Computed values

With r2SCAN+rVV10, we obtain for tetragonal CaBeSi [P4/nmm] a total magnetic moment per formula unit of 0.00 μB. Calculations on trigonal BaPtSbH [P3m1] with DFT (PBEsol) yield a magnetic moment of 0.00 μB per formula unit. With r2SCANh, we obtain for chalcopyrite BeSiAs2 a magnetic moment of 0.00 μB/formula unit. With DFT (r2SCAN), we obtain for orthorhombic Ti6CrMn3Ir2 [Amm2] (remark: another spin order may be lower) a total magnetic moment per formula unit of 2.48 μB.